DFT results

1. Eu₃Al₂As₄ (space group C2/c, No. 15), (001) facet, Eu termination above Al and, on the other side, Al termination above As: r2SCAN+rVV10 mean specific surface energy 0.83 J m⁻², mean direction-averaged surface stress (tensile positive) 0.7 N/m